Simulation summary

| compound | symmetry | system | theory | remark | formation energy per atom [eV/atom] |
|---|---|---|---|---|---|
| orthorhombic Co₂AsO₆ | #58 | - | r2SCAN+U | - | -1.14 |
| NaNO | P-1 | - | r2SCAN meta-GGA | - | -0.80 |
| NdIn4Te5 | R-3m | - | r2SCAN+rVV10 | - | -0.67 |
| tetragonal Nb₂W₇S | #129 | - | r2SCAN+rVV10 | - | -0.21 |
| orthorhombic GdRhBi | #62 | - | r2SCAN meta-GGA | - | -0.78 |
| KAlTe2 | I4/mcm | - | GGA-PBE | - | -0.79 |
| monoclinic Lu₂CoMoO₆ | #11 | - | r2SCAN+U | - | -2.80 |
| monoclinic Sc₂NiSi₂ | #12 | - | GGA-PBE | - | -0.87 |
| tetragonal Th₂Ru₅PdC₂ | #123 | NSP calculation | r2SCAN+rVV10 | - | -0.28 |
| cubic Li₂CaGe | #216 | - | r2SCAN meta-GGA | - | -0.43 |
| NbO2I | Pnma | - | r2SCAN+rVV10 | - | -2.23 |
| triclinic ordered Cs₀.₅Rb₀.₅WO₃F | #1 | - | r2SCAN meta-GGA | - | -2.60 |
| IrPt2Pd2Ni3Si4 | Pm | - | r2SCAN meta-GGA | doubtful: it includes the strain energy of another functional's geometry | -0.58 |
| monoclinic Cs₃GaWO₆ | #5 | NSP calculation | r2SCAN meta-GGA | - | -2.16 |
| cubic WIrGe₂ | #225 | - | PET-MAD-S 1.6 (machine-learned potential) | - | 0.21 |
| ScHSe2 | Cmc21 | - | r2SCAN+D4 | - | -1.22 |